sodium ferrite in C2
functional: r2SCAN+U
volumetric mass density: 3.35 g cm⁻³
E_compound − E_competing phases: 40 meV per atom
experimental value: NaFeO2 (phase not stated): density = 4.05 g/cm³

ThAl₂ in Fd3̄m
functional: r2SCAN
calculated Eg: 0.0 eV

diantimony trisulfide in Pnma
functional: r2SCAN+rVV10
formation enthalpy: -0.3 eV per atom
experimental value: Sb2S3 (amorphous, orange): formation enthalpy = -36 kcal/mol (298 K)

Zr₃Nb₆Ge₂C₇ in R3̄m
functional: r2SCAN, quasi-harmonic to first order
mean linear thermal expansion coefficient at 300 K from r2SCAN: 6.8 ppm/K
r2SCAN average linear TEC in the range 300–1000 K: 7.8 ppm/K
thermodynamic Gruneisen parameter γth at T = 300 K from the r2SCAN meta-GGA: 1.82
constant-volume thermal pressure coefficient at 300 K from the r2SCAN functional: 4.54 MPa/K
r2SCAN a-axis CTE at 300 K: 3.8 ppm/K
r2SCAN b-axis CTE at 300 K: 3.8 ppm/K